At the PBEsol level, ordered Sn0.5Ge0.5S2 [I-4] (biaxially strained by +4.5% in the (100) plane, cell otherwise fixed) shows an elastic strain energy of 14.40 meV per atom and a half-trace of the in-plane stress tensor (compression negative) of 1.816 GPa.

According to rVV10, SiH3F [P21/c] (+0.75% shear strain between [001] and [010]) has an elastic strain energy of 0.006 meV per atom and a shearing stress of 0.016 GPa.

At the SCAN level, SrMgAl4 [P6/mmm] (ε_[11-20] = +2%, uniaxial) (remark: doubtful: the k-mesh, or the interpolation on it, may be too coarse) shows an elastic strain energy of 0.540 meV per atom and an axial stress under uniaxial loading (tensile positive) of 0.868 GPa.

According to GFN1-xTB (tight binding), In2Al3AsP4 [R3m] (+1.6% biaxial strain in the (0001) plane) has an elastic strain energy of 4.314 meV per atom and a half-trace of the in-plane stress tensor (compression negative) of 1.853 GPa.

According to PET-OMat-S (machine-learned potential), FeBi2F8 [C2/m] (biaxially strained by +1.5% in the (001) plane) has an elastic strain energy of 2.346 meV per atom and a half-trace of the in-plane stress tensor (compression negative) of 1.639 GPa.

At the r²SCAN level, Pb6CdSTe6 [R3m] (biaxially strained by +0.75% in the (0001) plane) shows an elastic strain energy of 0.750 meV per atom and a half-trace of the in-plane stress tensor (compression negative) of 0.488 GPa.

According to PET-OMAD-S (machine-learned potential), Zr2AgAl [P4/mmm] (ε_[110] = +0.5%, uniaxial) has an elastic strain energy of 0.207 meV per atom and an axial stress under uniaxial loading (tensile positive) of 0.605 GPa.

According to MACE-MPA-0 (machine-learned potential), Cr3N2 [R-3m] (-1.6% uniaxial strain along [1-100]) has an elastic strain energy of 1.993 meV per atom and an axial stress under uniaxial loading (tensile positive) of -4.628 GPa.

At the vdW-DF3-opt1 level, tellurium [P3_121] (sheared by +1.5% between the [0001] and [1-100] axes) (remark: doubtful: it relaxed to a cell whose proportions differ from the given one's by over 8%) shows an elastic strain energy of 1.062 meV per atom and a shearing stress of 0.710 GPa.

According to rSCAN, SiGe4C3 [I-42m] (biaxially strained by +1.5% in the (100) plane) has an elastic strain energy of 5.273 meV per atom and a half-trace of the in-plane stress tensor (compression negative) of 4.214 GPa.

At the LDA level, Hg3SeTe2 [I-4m2] (sheared by +1.2% between the [100] and [001] axes) shows an elastic strain energy of 0.287 meV per atom and a shearing stress of 0.244 GPa.

According to rVV10, In3Ga3SSe5 [Cm] (+1.5% biaxial strain in the (001) plane, other dimensions held) has an elastic strain energy of 2.394 meV per atom and a half-trace of the in-plane stress tensor (compression negative) of 0.877 GPa.

According to rigid-ion Morse (force field), magnesium oxide (ε_[001] = +2%, uniaxial) has an elastic strain energy of 2.607 meV per atom and an axial stress under uniaxial loading (tensile positive) of 4.234 GPa.

According to PET-OMat-S (machine-learned potential), D022 TaNi3 [I4/mmm] (+2.4% biaxial strain in the (100) plane) has an elastic strain energy of 10.05 meV per atom and a half-trace of the in-plane stress tensor (compression negative) of 5.222 GPa.

At the PET-MAD-S 1.6 (machine-learned potential) level, ordered Mg0.5Zn0.5O [P4/mmm] (ε_[110] = -3%, uniaxial) shows an elastic strain energy of 6.164 meV per atom and an axial stress under uniaxial loading (tensile positive) of -7.230 GPa.

At the SevenNet-l3i5 (machine-learned potential) level, ordered RuAl0.75In2.25 [P1] (biaxially strained by +1.2% in the (001) plane) shows an elastic strain energy of 2.112 meV per atom and a half-trace of the in-plane stress tensor (compression negative) of 1.285 GPa.

At the LDA level, InAl3P2Sb2 [Cm] (biaxially strained by +1% in the (001) plane) shows an elastic strain energy of 1.719 meV per atom and a half-trace of the in-plane stress tensor (compression negative) of 1.101 GPa.

At the PET-OMAD-S+D3(BJ) (machine-learned potential) level, Ga2STe2 [Imm2] (biaxially strained by +0.75% in the (100) plane) shows an elastic strain energy of 0.798 meV per atom and a half-trace of the in-plane stress tensor (compression negative) of 0.651 GPa.

At the PBEsol level, BeZnSeTe [R3m] (ε_[1-100] = +1.5%, uniaxial) shows an elastic strain energy of 1.248 meV per atom and an axial stress under uniaxial loading (tensile positive) of 1.357 GPa.

At the r²SCAN level, TaNiGa [F-43m] (biaxially strained by +2% in the (001) plane) shows an elastic strain energy of 12.28 meV per atom and a half-trace of the in-plane stress tensor (compression negative) of 6.220 GPa.

At the LDA level, Cd3HgS2Se2 [R3m] (sheared by +1.12% between the [0001] and [11-20] axes) shows an elastic strain energy of 0.146 meV per atom and a shearing stress of 0.160 GPa.

According to CHGNet 0.3.0+D3(BJ) (machine-learned potential), rock-salt aluminum nitride (ε_[001] = -0.75%, uniaxial) has an elastic strain energy of 0.510 meV per atom and an axial stress under uniaxial loading (tensile positive) of -2.788 GPa.

According to PBEsol, 10H-ZnS [P63mc] (-2.4% biaxial strain in the (0001) plane, other dimensions held) has an elastic strain energy of 13.78 meV per atom and a half-trace of the in-plane stress tensor (compression negative) of -5.033 GPa.

At the CHGNet 0.3.0 (machine-learned potential) level, Co4Ni5Pt [Amm2] (sheared by +3.6% between the [100] and [001] axes) shows an elastic strain energy of 3.544 meV per atom and a shearing stress of 2.856 GPa.

According to PET-OMat-S (machine-learned potential), Hg3Be2S5 [R3m] (ε_[0001] = -1%, uniaxial) has an elastic strain energy of 0.782 meV per atom and an axial stress under uniaxial loading (tensile positive) of -1.120 GPa.

According to PET-OMAD-S+D3(BJ) (machine-learned potential), SiSSe [P21/c] (+2% uniaxial strain along [001]) has an elastic strain energy of 1.712 meV per atom and an axial stress under uniaxial loading (tensile positive) of 1.188 GPa.

At the r²SCAN level, MgSnP2O8 [C2/m] (biaxially strained by -1.5% in the (100) plane) shows an elastic strain energy of 3.782 meV per atom and a half-trace of the in-plane stress tensor (compression negative) of -3.651 GPa.

According to GFN1-xTB (tight binding), Si2CN4 [Aea2] (biaxially strained by +0.5% in the (001) plane) has an elastic strain energy of 0.728 meV per atom and a half-trace of the in-plane stress tensor (compression negative) of 1.618 GPa.

At the LDA level, CdAs2 [I4122] (-1% biaxial strain in the (110) plane) shows an elastic strain energy of 1.778 meV per atom and a half-trace of the in-plane stress tensor (compression negative) of -1.202 GPa.

According to LDA, herzenbergite (tin monosulfide) (biaxially strained by -1.5% in the (001) plane) has an elastic strain energy of 2.033 meV per atom and a half-trace of the in-plane stress tensor (compression negative) of -0.958 GPa.

According to EAM (force field), Pd4Ag5 [C2/m] (biaxially strained by +0.75% in the (001) plane) has an elastic strain energy of 0.768 meV per atom and a half-trace of the in-plane stress tensor (compression negative) of 1.016 GPa.

At the PBEsol level, PbSn2Mg2Te5 [I4mm] (ε_[110] = +1%, uniaxial) shows an elastic strain energy of 1.012 meV per atom and an axial stress under uniaxial loading (tensile positive) of 1.078 GPa.